Simulation summary

When Nb5Mo4 (space group P-3m1) is calculated with r²SCAN+SOC, the volume of the unit cell (9 atoms) is 151.3 Å³.
We ran HSE06 hybrid DFT on Ta3BC3 (space group Imm2) and found that its volume of the unit cell (14 atoms) is 146.2 Å³ and its volume per atom is 10.44 Å³.
When TiNbO4 (space group Cmmm) is calculated with DFT-LDA, the volume of the unit cell (Z = 2) is 129.6 Å³.
We ran HSE06 hybrid DFT on CuV2O6 (space group Pbam) and found that its volume of the unit cell is 261.2 Å³ and its number of formula units Z is 2.
When Cu(NO3)2 (space group C2/c) is calculated with r2SCAN meta-GGA, the volume of the unit cell is 532.8 Å³ and the number of formula units Z is 4.
When NaAgTe (space group F-43m) is calculated with PET-MAD-S 1.6 (machine-learned potential), the volume of the unit cell (12 atoms) is 325.6 Å³ and the volume per atom is 27.13 Å³.
When Fe2P-type Pd2Ge is calculated with r2SCAN meta-GGA, the volume of the unit cell (Z = 3) is 135.5 Å³.
We ran HSE06 hybrid DFT on chalcopyrite ZnSnN2 (space group I-42d) and found that its volume of the unit cell is 215.5 Å³ and its number of formula units Z is 4.